| crystal | symmetry | functional | result |
|---|---|---|---|
| Ba4Ag3Al | Pmm2 | r2SCAN | 5d-projected local density of states at the Fermi level per eV per barium atom 0.79; 4d-projected local density of states at the Fermi level per eV per silver atom 0.028; 3p-projected local density of states at the Fermi level per eV per aluminum atom 0.85 |
| MoCr2MnAl2 | P4mm | r2SCAN | 4d-projected local density of states at the Fermi level per eV per molybdenum atom 0.94; 3d-projected local density of states at the Fermi level per eV per chromium atom 0.38; 3d-projected local density of states at the Fermi level per eV per manganese atom 0.57; 3p-projected local density of states at the Fermi level per eV per aluminum atom 0.12 |